## ThIr₃P (space group I4mm, #107)
DFT-PBEsol results
magnetic moment: 0.00 μB/formula unit

## Ti₂NiZnC₂ (space group P4mm, #99)
DFT-r2SCAN results
total magnetic moment: 0.00 μB/formula unit

## NaCuNi3O8 (space group P21/m)
r2SCAN+U results
net magnetic moment per formula unit: 0.00 μB

## Ba₂AlSbO₆ (space group Fm3̄m, #225)
DFT-PBE results
magnetic moment per formula unit: 0.00 μB

## CsBa₄O₄ (space group Cmcm, #63)
r2SCAN+rVV10 results
total spin moment: 0.00 μB per formula unit

## GeSe2 (space group P42/nmc)
r2SCAN+rVV10 results
magnetic moment: 0.00 μB/formula unit

## SrCa(O2)2 (space group P4/mmm)
r2SCAN+rVV10 results
net magnetic moment: 0.00 μB/formula unit

## filled skutterudite EuRu₄Sb₁₂
r2SCAN+D4 results
magnetic moment per formula unit: 6.42 μB

## Ca₂Mn₂SiO₇ (space group P2₁, #4)
DFT-r2SCAN results
net moment: 0.00 μB per formula unit

## Mn₂Ni₃Au₃ (space group P4̄m2, #115)
DFT-PBEsol results
remark: another spin order may be lower
net moment: 9.12 μB per formula unit

## V₃Si₅As (space group C2, #5)
r2SCAN+rVV10 results
net magnetic moment per formula unit: 0.00 μB

## YCu₂Si₂ (space group I4/mmm, #139)
DFT-PBE results
net magnetic moment: 0.00 μB per formula unit

## Rb2NiF4 (space group I4/mmm)
r2SCAN+U results
net moment: 0.00 μB/formula unit

## Li₂EuGeS₄ (space group I4̄2m, #121)
optB86b-vdW results
total magnetic moment per formula unit: 6.99 μB

## Sc₂MnGeTe₅ (space group P3m1, #156)
DFT (LDA) results
remark: another spin order may be lower
total spin moment: 4.85 μB per formula unit

## Na₉Fe₃S₈ (space group Cm, #8)
DFT-r2SCAN results
total magnetic moment: 0.00 μB per formula unit

## RuNbO₄ (space group Cmmm, #65)
LDA (VWN) results
total magnetic moment per formula unit: 0.76 μB

## CuHgSeCl (space group Pbam, #55)
r2SCAN+D4 results
magnetic moment: 0.00 μB/formula unit

## Hf₅Cr (space group P4/mmm, #123)
DFT-r2SCAN results
remark: another spin order may be lower
net magnetic moment: 2.56 μB/formula unit

## V₂Mn₃Fe₄Al₃ (space group P3̄m1, #164)
DFT-r2SCAN results
total magnetic moment: 0.00 μB/formula unit

## Mn₂Au₃Sb₃ (space group P1̄, #2)
r2SCAN+rVV10 results
total spin moment: 0.00 μB per formula unit

## Cs₄Mn₃Cl₁₀ (space group I4/mmm, #139)
r2SCAN+U+rVV10 results
net moment: 0.00 μB per formula unit

## ZnBeS₂ (space group P4̄m2, #115)
DFT-HSE06 results
total spin moment: 0.00 μB per formula unit

## CaNiO2 (space group R-3m)
DFT-PBEsol results
remark: other calculations of this phase find no net moment
total spin moment: 2.0 μB per formula unit

## double perovskite Sr₂LuBiO₆
DFT-HSE06 results
net moment: 0.00 μB/formula unit

## CrBiMoSb₃ (space group Pm, #6)
DFT (LDA) results
remark: another spin order may be lower
magnetic moment per formula unit: 2.72 μB

## Co2FeAl (space group I4/mmm)
DFT-r2SCAN results
net magnetic moment: 5.02 μB/formula unit

## CsAg₂TaS₄ (space group Ama2, #40)
r2SCAN+rVV10 results
total magnetic moment: 0.00 μB/formula unit

## BiAs₂Te₃I₃ (space group C2/m, #12)
r2SCAN+rVV10 results
net moment: 0.00 μB per formula unit

## Bi₃OF₇ (space group Cm, #8)
DFT-HSE06 results
magnetic moment: 0.00 μB per formula unit

## Cd(SH)Cl (space group P6₃mc, #186)
r2SCAN+rVV10 results
magnetic moment: 0.00 μB per formula unit

## K3W2Co4As6 (space group Immm)
DFT-r2SCAN results
remark: the magnetic order is undecided
magnetic moment per formula unit: 5.16 μB